DFT results

AgGa₃La₂Pt₄ (P4̄m2)
functional: DFT-PBEsol
unit cell volume: 192.6 Å³
number of formula units Z: 1
volume per atom: 19.26 Å³

alpha-cristobalite O₂Si
functional: SCAN
unit cell volume: 169.7 Å³
number of atoms in the cell: 12

IrMo₂Rh (I4/mmm)
functional: DFT-HSE06
cell volume (8 atoms): 115.0 Å³

Cu₂Si₂Zn (C2/m)
functional: DFT (LDA)
volume of the unit cell: 140.6 Å³
number of atoms in the cell: 10